{"formula": "KEuPS4", "sg": "Pnma", "xc": "r2SCAN+rVV10", "electron mass (along b) [m_e]": 0.55, "electron mass (along c) [m_e]": 0.97}
{"formula": "LiCdGaF6", "sg": "P-31c", "xc": "r²SCAN", "electron mass (in the ab plane) [m_e]": 0.55, "electron mass (along c) [m_e]": 0.52}